{"compound": "Cr10SrO15", "space_group": "Cmce, no. 64", "method": "r2SCAN+U", "elastic constant (C44) [GPa]": 106, "elastic constant (C55) [GPa]": 84.4, "elastic constant (C66) [GPa]": 78.4}